Q: What does r2SCAN meta-GGA give for Y4GaN3 [P63/mmc, no. 194]?
A: The total spin moment is 0.00 μB per formula unit.